Formula & Space group & Method & Elastic constant (C11) [GPa] & Elastic constant (C12) [GPa] & Elastic constant (C13) [GPa] & Elastic constant (C33) [GPa] & Elastic constant (C44) [GPa] \\
\hline
LiBaP & P63/mmc & r2SCAN+rVV10 & 88.6 & 19.0 & 25.7 & 71.6 & 33.7 \\